First-principles data

tetragonal In4SnGeS2 [I-4] by HSE06 -> hole mass (harmonic mean over directions) 0.835 m_e, energy of mixing from In2SnS and In2GeS in the I-42d structure 6.747 meV/atom
orthorhombic ordered ScP0.25Sb0.75 [Cmmm] by r2SCAN -> lowest optical phonon at the zone centre (negative if imaginary) 83.20 cm⁻¹
cubic AuAsF6 [F-43m] by r2SCAN -> energy above hull 83 meV/atom, cohesive energy 3.23 eV/atom, density 5.36 g/cm³, formation energy with spin-orbit coupling -1.767 eV/atom
rhombohedral ScHf2Zr4 [R-3m] by r2SCAN -> permittivity at 633 nm (ε1) -1.5, permittivity at 633 nm (ε2) 27
tetragonal Be2SnSiP4 [I-4], +3% biaxial strain in the (001) plane, other dimensions held by PBEsol -> energy relative to the unstrained cell 19.21 meV/atom, mean in-plane stress, positive in tension 5.373 GPa
monoclinic KCdBr2F [P21/m] by r2SCAN+rVV10 -> energy above hull 34 meV/atom, cohesive energy 3.07 eV/atom, density 4.03 g/cm³
cubic BaSnO3 (100)/cubic ZnSe (100), lattice match 2 by r2SCAN+rVV10 -> work of separation 1.11 J/m², shortest distance across 2.13 Å, interface dipole -0.844 eV
tetragonal Sr2Cu3O4I2 [I4/mmm] by r2SCAN+U -> quadrupole coupling size (O) 5.06 MHz, highest NQR line (O) 1.41 MHz, field gradient Vzz (I) 12.1 ×10²¹ V/m², field gradient's asymmetry (I) 0.00, quadrupole coupling size (I) 201 MHz, highest NQR line (I) 60.4 MHz
orthorhombic La2Se3 [Pnma] by r2SCAN+rVV10 -> hole mass (along c) 0.47 m_e, hole mass (along a) 0.88 m_e, hole mass (along b) 2.1 m_e
tetragonal Ni5GaS [P4/mmm] by r2SCAN -> plasma frequency 2.89 eV, rms Fermi velocity 2.54 ×10⁵ m/s, resistivity times mean free path 16.7 ×10⁻¹⁶ Ω m², lowest plasma frequency 2.80 eV, highest plasma frequency 2.93 eV, resistivity times mean free path along best axis 15.6 ×10⁻¹⁶ Ω m²
hexagonal BeO (10-10)/rhombohedral CuRhO2 (11-20) by r2SCAN+rVV10 -> work of separation 1.11 J/m², shortest distance across 1.66 Å, interface dipole -0.353 eV
orthorhombic Ga2Se3 [Imm2] by r2SCAN + spin-orbit coupling (remark: The undoped crystal's own electrons and holes change the coefficient by 10 μV/K or more up to 10¹⁸ per cm³ at 900 K, and the second set's often at heavier doping and lower temperature too. Those values hang on the gap, and on giving electrons and holes the same relaxation time. r2SCAN usually makes a gap too narrow. HSE06 gives these bands a gap of 1.61 eV) -> undoped conductivity over relaxation time (600 K) 0.00011 ×10¹⁸ per Ω m s, undoped conductivity over relaxation time (900 K) 0.0072 ×10¹⁸ per Ω m s